Computed values

BeSe (beryllium selenide) [P-3m1, no. 164]
functional: B3PW91
theoretical band gap: 4.3 eV
experimental value: BeSe (adamantine, F-43m): band gap 4.3 eV (300 K)

ScHfTaO6 [Pbcn, no. 60]
functional: HSE06
theoretical band gap: 5.7 eV

Fe9Ge [C2/m, no. 12], under uniaxial strain of +2.4% in the [001] direction
functional: r²SCAN
theoretical band gap: 0.0 eV

Pt2InSb [Pbcm, no. 57]
functional: HSE06
theoretical band gap: 0.0 eV

LiPb2IrO6 [R3, no. 146]
functional: HSE06
theoretical band gap: 0.0 eV

WMo7Br16Cl8 [Cm, no. 8]
functional: r²SCAN+U+rVV10
theoretical band gap: 3.0 eV

Ca6CuSn2N [Fm-3m, no. 225]
functional: HSE06
theoretical band gap: 0.9 eV

LaAu3Te3 [R-3]
functional: r²SCAN+rVV10
theoretical band gap: 0.0 eV

CoCd2O3 [Cc, no. 9]
functional: HSE06
remark: not the ground state; doubtful
theoretical band gap: 0.4 eV

HfSn3O8 [P2/c, no. 13]
functional: HSE06
theoretical band gap: 3.9 eV

Au2In4Sn [I4mm], -1.2% uniaxial strain along [001]
functional: PBEsol
theoretical band gap: 0.0 eV

AgCd2AlSe4 [I-42m, no. 121]
functional: GW (G₀W₀@r²SCAN)
theoretical band gap: 2.0 eV

Fr2Al2As2O7 [Imm2, no. 44]
functional: HSE06
theoretical band gap: 4.8 eV

CoRhO3 [R3c, no. 161]
functional: HSE06
theoretical band gap: 2.5 eV

MgInFeCl6 [P312, no. 149]
functional: MS-B86bl
theoretical band gap: 0.0 eV

ZnTe (zinc telluride) [Pnma, no. 62]
functional: WC
remark: doubtful: the cell may not be fully relaxed
theoretical band gap: 1.3 eV
experimental value: ZnTe (zinc blende, F-43m): band gap 2.25 eV